First-principles data

Within r2SCAN with HSE06 band edges, Pm on Cu's site in MgCuP (Pnma) (remark: further charges may be stable; 4f levels left out) is found to have an E(+/2+) - E<sub>VBM</sub> of 0.30 eV, an E<sub>CBM</sub> - E(+/2+) of 0.20 eV, an E(0/+) - E<sub>VBM</sub> of 0.49 eV and an E<sub>CBM</sub> - E(0/+) of 0.00 eV.
Within hybrid DFT (HSE06), C on O's site in AgBi3O2(PO4)2 (P1) (site 1a at 0.21 0.51 0.73) (remark: further charges may be stable) is found to have an E(2−/0) - E<sub>VBM</sub> of 1.46 eV and an E<sub>CBM</sub> - E(2−/0) of 2.26 eV.
Within hybrid DFT (HSE06), Ba-site Nd in Ba<sub>3</sub>Al(BO<sub>3</sub>)<sub>3</sub> (R-3) (remark: 4f levels left out) is found to have an E(0/+) - E<sub>VBM</sub> of 5.11 eV, an E<sub>CBM</sub> - E(0/+) of 1.23 eV, an E(−/0) - E<sub>VBM</sub> of 5.51 eV and an E<sub>CBM</sub> - E(−/0) of 0.83 eV.
Within r2SCAN with HSE06 band edges, a vacant Dy site in DyMoO<sub>4</sub>Cl (C2/m) (remark: 4f levels left out) is found to have an E(−/+) - E<sub>VBM</sub> of 0.59 eV, an E<sub>CBM</sub> - E(−/+) of 3.21 eV, an E(2−/−) - E<sub>VBM</sub> of 1.88 eV, an E<sub>CBM</sub> - E(2−/−) of 1.93 eV, an E(3−/2−) - E<sub>VBM</sub> of 2.28 eV and an E<sub>CBM</sub> - E(3−/2−) of 1.53 eV.
Within hybrid DFT (HSE06), antisite S on the Bi sublattice in Bi<sub>4</sub>Se<sub>3</sub>S<sub>3</sub> (Pmc2<sub>1</sub>) (site 2b at 0.5 0.21 0.65) is found to have an E(−/+) - E<sub>VBM</sub> of 0.99 eV and an E<sub>CBM</sub> - E(−/+) of 0.70 eV.
A vacant Ba site in Ba<sub>2</sub>TiSnO<sub>6</sub> (Fm-3m) was studied in r2SCAN with HSE06 band edges, where its E(2−/−) - E<sub>VBM</sub> equals 0.69 eV and its E<sub>CBM</sub> - E(2−/−) equals 3.80 eV.
Sb-site Se in half-Heusler ScPtSb (F-43m) was studied in hybrid DFT (HSE06) (remark: further charges may be stable), where its E(0/+) - E<sub>VBM</sub> equals 0.90 eV and its E<sub>CBM</sub> - E(0/+) equals 0.04 eV.
Within r2SCAN with HSE06 band edges, O-site N in Ca<sub>4</sub>Al<sub>2</sub>Si<sub>2</sub>O<sub>11</sub> (C2) (site 4c at 0.02 0.79 0.75) is found to have an E(0/+) - E<sub>VBM</sub> of 0.90 eV, an E<sub>CBM</sub> - E(0/+) of 5.67 eV, an E(−/0) - E<sub>VBM</sub> of 1.81 eV and an E<sub>CBM</sub> - E(−/0) of 4.76 eV.
Ge-site Al in high-temperature GeSe<sub>2</sub> (site 4e at 0.33 0.69 0.23) was studied in hybrid DFT (HSE06), where its E(−/+) - E<sub>VBM</sub> equals 0.54 eV and its E<sub>CBM</sub> - E(−/+) equals 1.98 eV.
Within hybrid DFT (HSE06), Hf-site Fe in Hf<sub>7</sub>ZrO<sub>16</sub> (P-1) (site 2i at 0.33 0.59 0.47) (remark: further charges may be stable) is found to have an E(0/+) - E<sub>VBM</sub> of 0.38 eV, an E<sub>CBM</sub> - E(0/+) of 5.20 eV, an E(−/0) - E<sub>VBM</sub> of 0.49 eV, an E<sub>CBM</sub> - E(−/0) of 5.09 eV, an E(2−/−) - E<sub>VBM</sub> of 3.31 eV and an E<sub>CBM</sub> - E(2−/−) of 2.27 eV.
Within hybrid DFT (HSE06), In vacancy in InAl3P4 (P-43m) is found to have an E(+/3+) - E<sub>VBM</sub> of 0.97 eV, an E<sub>CBM</sub> - E(+/3+) of 1.44 eV, an E(−/+) - E<sub>VBM</sub> of 1.06 eV, an E<sub>CBM</sub> - E(−/+) of 1.35 eV, an E(2−/−) - E<sub>VBM</sub> of 1.32 eV and an E<sub>CBM</sub> - E(2−/−) of 1.09 eV.
Within r2SCAN with HSE06 band edges, a vacant O site in BaCa<sub>2</sub>Ti<sub>2</sub>O<sub>7</sub> (I4/mmm) (site 4e at 0 0 0.3) (remark: further charges may be stable; The perfect crystal gains by a distortion that a defect or a carrier set off in another calculation, so it is probably unstable at 0 K, and these numbers are for the undistorted form) is found to have an E(+/2+) - E<sub>VBM</sub> of 3.25 eV, an E<sub>CBM</sub> - E(+/2+) of 0.00 eV, an E(0/+) - E<sub>VBM</sub> of 3.25 eV and an E<sub>CBM</sub> - E(0/+) of 0.00 eV.
A vacant S site in BaCuScS<sub>3</sub> (Cmcm) (site 8f at 0 0.37 0.55) was studied in hybrid DFT (HSE06) (remark: further charges may be stable), where its E(+/2+) - E<sub>VBM</sub> equals 1.14 eV, its E<sub>CBM</sub> - E(+/2+) equals 0.63 eV, its E(0/+) - E<sub>VBM</sub> equals 1.37 eV and its E<sub>CBM</sub> - E(0/+) equals 0.40 eV.
Within hybrid DFT (HSE06), Te on Sb's site in stibnite Sb2S3 (Pnma) (site 4c at 0.03 0.25 0.17) is found to have an E(−/+) - E<sub>VBM</sub> of 1.08 eV and an E<sub>CBM</sub> - E(−/+) of 0.76 eV.
Li on Mg's site in MgZn2S3 (Imm2) was studied in DD-RSH-CAM (remark: further charges may be stable), where its E(0/+) - E<sub>VBM</sub> equals 0.66 eV, its E<sub>CBM</sub> - E(0/+) equals 3.86 eV, its E(−/0) - E<sub>VBM</sub> equals 0.71 eV and its E<sub>CBM</sub> - E(−/0) equals 3.81 eV.
Hf-site Nb in Na<sub>2</sub>HfSi<sub>2</sub>O<sub>7</sub> (P-1) was studied in DD-RSH-CAM, where its E(0/+) - E<sub>VBM</sub> equals 5.01 eV, its E<sub>CBM</sub> - E(0/+) equals 3.79 eV, its E(−/0) - E<sub>VBM</sub> equals 6.64 eV and its E<sub>CBM</sub> - E(−/0) equals 2.15 eV.
A vacant O site in SrNb<sub>2</sub>V<sub>2</sub>O<sub>11</sub> (Cm) (site 4b at 0.47 0.26 0.74) was studied in r2SCAN with HSE06 band edges (remark: further charges may be stable; By its imaginary polar vibration the perfect crystal would distort at 0 K, and these numbers are for the undistorted form), where its E(+/2+) - E<sub>VBM</sub> equals 3.25 eV and its E<sub>CBM</sub> - E(+/2+) equals 0.44 eV.
A vacant C site in C<sub>10</sub>H<sub>8</sub>Dy<sub>2</sub>N<sub>4</sub>O<sub>14</sub>S (C2/c) (site 8f at 0.08 0.48 0.09) was studied in r2SCAN+rVV10 with HSE06 band edges (remark: 4f levels left out), where its E(0/+) - E<sub>VBM</sub> equals 0.49 eV, its E<sub>CBM</sub> - E(0/+) equals 4.03 eV, its E(−/0) - E<sub>VBM</sub> equals 3.29 eV and its E<sub>CBM</sub> - E(−/0) equals 1.23 eV.
Within PBE0, the N-Hf pair (N<sub>O</sub>–Hf<sub>La</sub>) in hexagonal La<sub>2</sub>O<sub>3</sub> is found to have an E(0/3+) - E<sub>VBM</sub> of 2.49 eV.
Within DFT (r2SCAN), the vacancy-F pair (Vac<sub>Ge</sub>–F<sub>O</sub>) in tetragonal GeO<sub>2</sub> (remark: F_O–v_Ge(+2) can rearrange into a lower defect; the host may rearrange around F_O–v_Ge(+2); a lower state of F_O–v_Ge(+2) may be missing; F_O–v_Ge(+1) can rearrange into a lower defect; the host may rearrange around F_O–v_Ge(+1); F_O–v_Ge can rearrange into a lower defect) is found to have an E(+/2+) - E<sub>VBM</sub> of -0.30 eV.
Cd-site Ho in AgCuCdSiS<sub>4</sub> (I-4) was studied in r2SCAN with HSE06 band edges (remark: 4f levels left out), where its E(0/+) - E<sub>VBM</sub> equals 2.08 eV and its E<sub>CBM</sub> - E(0/+) equals 0.03 eV.
Ag-site Sr in Ag<sub>2</sub>CdZn<sub>3</sub>Ga<sub>2</sub>S<sub>8</sub> (P1) (site 1a at 0.49 0.32 0.52) was studied in r2SCAN with HSE06 band edges, where its E(0/+) - E<sub>VBM</sub> equals 2.63 eV and its E<sub>CBM</sub> - E(0/+) equals 0.04 eV.
Sr-site Nd in Sr<sub>3</sub>WO<sub>6</sub> (R-3) was studied in r2SCAN with HSE06 band edges (remark: further charges may be stable; 4f levels left out), where its E(0/+) - E<sub>VBM</sub> equals 3.75 eV and its E<sub>CBM</sub> - E(0/+) equals 0.99 eV.
Ba-site K in BaSc<sub>2</sub>Si<sub>3</sub>O<sub>10</sub> (P2<sub>1</sub>/m) was studied in DD-RSH-CAM (remark: further charges may be stable), where its E(−/0) - E<sub>VBM</sub> equals 2.21 eV and its E<sub>CBM</sub> - E(−/0) equals 6.57 eV.